Q: What does r2SCAN, harmonic give for monoclinic Ca2BiScO6 (P21/c, no. 14)?
A: The ω_upper/ω_lower of the lowest phonon gap (r2SCAN, 1 if none) is 1.04, the zero-point energy (r2SCAN) is 59.4 meV atom⁻¹ and the r2SCAN phonon entropy Sph(298 K) is 206 J/(mol K).

Task: estimate the r2SCAN, harmonic result for orthorhombic PaNbO5 (Pbcm, no. 57) (element: O).
Answer: ω_upper/ω_lower of the lowest phonon gap (r2SCAN, 1 if none) 1, zero-point energy (r2SCAN) 62.9 meV atom⁻¹, r2SCAN phonon entropy Sph(298 K) 149.1 J/(mol K), centroid of the O-projected phonon DOS calculated with r2SCAN 392 cm⁻¹, r²SCAN average force constant of oxygen 192 N/m and r2SCAN rms vibrational amplitude of O per Cartesian direction at 0 K 0.0614 angstrom

Task: estimate the r2SCAN, harmonic result for orthorhombic LaRhSe3 (Pnma, no. 62).
Answer: ω_upper/ω_lower of the lowest phonon gap (r2SCAN, 1 if none) 1, zero-point energy (r2SCAN) 27.5 meV atom⁻¹ and r2SCAN phonon entropy Sph(298 K) 179.5 J/(mol K)

Q: What does r2SCAN+rVV10, harmonic give for monoclinic Tb5SnTe5 (Cm, no. 8) (element: Te)?
A: The ω_upper/ω_lower of the lowest phonon gap (r2SCAN, 1 if none) is 1.05, the zero-point energy (r2SCAN) is 19.3 meV atom⁻¹, the r2SCAN phonon entropy Sph(298 K) is 490 J/(mol K), the centroid of the Te-projected phonon DOS calculated with r2SCAN is 109 cm⁻¹, the r²SCAN average force constant of tellurium is 98 N/m and the r2SCAN rms vibrational amplitude of Te per Cartesian direction at 0 K is 0.038 angstrom.

Q: What does harmonic phonons (r2SCAN, with PBEsol+U's Born charges) give for monoclinic LiCuSnO4 (C2/m, no. 12)?
A: The ω_upper/ω_lower of the lowest phonon gap (r2SCAN, 1 if none) is 1.03, the zero-point energy (r2SCAN) is 69.6 meV atom⁻¹, the r2SCAN phonon entropy Sph(298 K) is 120.4 J/(mol K) and the r2SCAN harmonic phonon heat capacity at 298 K is 130.9 J/(mol K).

Q: What does r2SCAN, harmonic give for MgZr2Ga2 (P4/mbm)?
A: The ω_upper/ω_lower of the lowest phonon gap (r2SCAN, 1 if none) is 1.04, the zero-point energy (r2SCAN) is 33.0 meV atom⁻¹ and the r2SCAN phonon entropy Sph(298 K) is 156.0 J/(mol K).

Task: estimate the r2SCAN, harmonic result for orthorhombic Er3O4Cl (Cmcm, no. 63).
Answer: ω_upper/ω_lower of the lowest phonon gap (r2SCAN, 1 if none) 1.19, zero-point energy (r2SCAN) 54.1 meV atom⁻¹ and r2SCAN phonon entropy Sph(298 K) 203.2 J/(mol K)

Q: What does r2SCAN, harmonic give for double perovskite Ba2ZnWO6?
A: The ω_upper/ω_lower of the lowest phonon gap (r2SCAN, 1 if none) is 1.03, the zero-point energy (r2SCAN) is 55.6 meV atom⁻¹ and the r2SCAN phonon entropy Sph(298 K) is 243 J/(mol K).

Q: What does r2SCAN, harmonic give for orthorhombic Sc2NiGe6 (Cmmm, no. 65)?
A: The ω_upper/ω_lower of the lowest phonon gap (r2SCAN, 1 if none) is 1, the zero-point energy (r2SCAN) is 31.1 meV atom⁻¹ and the r2SCAN phonon entropy Sph(298 K) is 293.4 J/(mol K).

Q: What does r2SCAN, harmonic give for hexagonal Ba3ZnAl4 (P63mc, no. 186)?
A: The ω_upper/ω_lower of the lowest phonon gap (r2SCAN, 1 if none) is 1.16, the zero-point energy (r2SCAN) is 26.7 meV atom⁻¹ and the r2SCAN phonon entropy Sph(298 K) is 319.2 J/(mol K).

Task: estimate the r2SCAN, harmonic result for Dy2O3 (P-3m1).
Answer: ω_upper/ω_lower of the lowest phonon gap (r2SCAN, 1 if none) 1, zero-point energy (r2SCAN) 56.2 meV atom⁻¹ and r2SCAN phonon entropy Sph(298 K) 117.5 J/(mol K)
When Dy2O3 (cubic, Ia-3) is measured, the standard entropy is 149.8 J/(mol K) (298 K).

Task: estimate the r2SCAN, harmonic result for rhombohedral CoNi4Be8 (R-3m, no. 166).
Answer: ω_upper/ω_lower of the lowest phonon gap (r2SCAN, 1 if none) 1.02, zero-point energy (r2SCAN) 71.4 meV atom⁻¹, r2SCAN phonon entropy Sph(298 K) 207 J/(mol K) and CV per unit volume at 298 K (r²SCAN, harmonic) 3.62 MJ/(m³·K)

Q: What does harmonic phonons (r2SCAN, with PBEsol+U's Born charges) give for perovskite TlMnF3 (element: Tl)?
A: The ω_upper/ω_lower of the lowest phonon gap (r2SCAN, 1 if none) is 1.04, the zero-point energy (r2SCAN) is 32.7 meV atom⁻¹, the r2SCAN phonon entropy Sph(298 K) is 181.5 J/(mol K), the r2SCAN harmonic phonon heat capacity at 298 K is 115.0 J/(mol K), the centroid of the Tl-projected phonon DOS calculated with r2SCAN is 47 cm⁻¹ and the r²SCAN average force constant of thallium is 33 N/m.

Task: estimate the r2SCAN, harmonic result for orthorhombic Ba2Hf2Ge3O12 (P212121, no. 19).
Answer: ω_upper/ω_lower of the lowest phonon gap (r2SCAN, 1 if none) 1.36, zero-point energy (r2SCAN) 65.8 meV atom⁻¹ and r2SCAN phonon entropy Sph(298 K) 433 J/(mol K)

Task: estimate the r2SCAN, harmonic result for cubic Cd6MnO8 (Fm-3m, no. 225).
Answer: ω_upper/ω_lower of the lowest phonon gap (r2SCAN, 1 if none) 1, zero-point energy (r2SCAN) 50.9 meV atom⁻¹ and r2SCAN phonon entropy Sph(298 K) 374 J/(mol K)

Task: estimate the r2SCAN, harmonic result for cubic CaY2O4 (Fd-3m, no. 227).
Answer: ω_upper/ω_lower of the lowest phonon gap (r2SCAN, 1 if none) 1.13, zero-point energy (r2SCAN) 57.3 meV atom⁻¹ and r2SCAN phonon entropy Sph(298 K) 143.5 J/(mol K)